| Compound | Symmetry | Theory | Remark | Direct optical absorption onset E_onset at 1 μm⁻¹ [eV] | Calculated onset–gap separation (E_onset − E_gap) [eV] | Direct optical absorption onset E_onset at 10 μm⁻¹ [eV] | Direct optical absorption coefficient α at λ = 589 nm [per μm] | Theoretical maximum power conversion efficiency of a 0.5 μm thick solar cell from direct absorption [%] |
|---|---|---|---|---|---|---|---|---|
| C2H4N4O3S | P21/c | r2SCAN+rVV10 shifted to the HSE06 gap | - | 4.78 | 0.41 | 5.27 | 0.00 | 0.0 |
| V2Si4O11 | P-1 | r2SCAN+U shifted to the HSE06 gap | - | 3.33 | 0.01 | 5.33 | 0.00 | 0.9 |
| Cu2O7V2 | C2/c | r2SCAN shifted to the HSE06 gap | - | 3.07 | 0.31 | 3.19 | 0.00 | 3.3 |
| C16H22O14P4Pr2 | P-1 | r2SCAN+rVV10 shifted to the HSE06 gap | 4f levels left out | 4.98 | 0.28 | 5.03 | 0.00 | 0.0 |
| Br2La2OS | Pmc21 | r2SCAN+rVV10 shifted to the HSE06 gap | - | 3.67 | 0.09 | 4.54 | 0.00 | 0.6 |
| TlPbBiCl6 | P-31c | r2SCAN+rVV10 shifted to the HSE06 gap | - | 3.79 | 0.10 | 4.49 | 0.00 | 0.3 |
| CaO8P2Sr2 | R-3m | r2SCAN shifted to the HSE06 gap | - | 7.79 | 0.38 | 8.18 | 0.00 | 0.0 |
| Y2Cr3O12 | Fddd | r2SCAN shifted to the HSE06 gap | - | 3.45 | 0.10 | 4.00 | 0.00 | 1.4 |
| O8Sr2V3 | C2/m | r2SCAN+U shifted to the HSE06 gap | - | 2.88 | 0.24 | 3.11 | 0.00 | 5.7 |
| BiB4O6(OH)3 | P-1 | r2SCAN+rVV10 shifted to the HSE06 gap | - | 6.12 | 0.34 | 6.26 | 0.00 | 0.0 |
| Br2ClCsCu2 | Cmcm | r2SCAN+rVV10 shifted to the HSE06 gap | - | 3.58 | 0.30 | 5.69 | 0.00 | 1.2 |
| NpO8S2 | C2/m | r2SCAN shifted to the HSE06 gap | - | 3.75 | 0.40 | 4.38 | 0.00 | 0.7 |
| Br8Rb6Sn | R-3 | r2SCAN+rVV10 shifted to the HSE06 gap | - | 4.35 | 0.08 | 4.35 | 0.00 | 0.0 |
| C18H15Cl3PSb | P-1 | r2SCAN+rVV10 shifted to the HSE06 gap | - | 3.86 | 0.16 | 3.94 | 0.00 | 0.2 |
| Br3CsH2 | C2/c | r2SCAN+rVV10 shifted to the HSE06 gap | - | 5.92 | 0.21 | 6.23 | 0.00 | 0.0 |
| CoCsIO6 | P312 | r2SCAN shifted to the HSE06 gap | - | 3.12 | 0.01 | 3.49 | 0.00 | 3.0 |